Formula  Symmetry  Method  Remark  Net magnetic moment [μB per formula unit]
lacunar spinel GaV4Se8  F-43m  r2SCAN meta-GGA  -  5.00
L21 MnNi2Sn  -  DFT (PBEsol)  -  3.94
Ge2HBr·2H2O  Cm  r2SCAN+rVV10  -  0.00
Ni2AuSn4  R-3m  r2SCAN meta-GGA  -  0.00
Yb2Sn  P63/mmc  r2SCAN meta-GGA  -  0.00
Bi2PdHfSe6  P-1  r2SCAN+rVV10  -  0.00
Nb2Se3S  P3m1  r2SCAN+rVV10  the magnetic order is undecided  1.67
NbBeZnB2  I-4m2  r2SCAN meta-GGA  -  0.00
Sc3InN4  Pm-3m  r2SCAN meta-GGA  -  0.00
Sc2TaS5  P-3  r2SCAN+rVV10  -  0.00
KEuPt2P2  P-3m1  r2SCAN meta-GGA  the magnetic order is undecided  6.41
ZnGeF4  R-3m  r2SCAN meta-GGA  -  0.00
Mo3Re3Si2  R32  r2SCAN meta-GGA  -  0.00
Ti2VCo3  P4/mmm  r2SCAN meta-GGA  -  3.89
LaMnSb2  P4/nmm  DFT (PBEsol)  -  0.00
matlockite-type calcium hydride bromide  -  r2SCAN+rVV10  -  0.00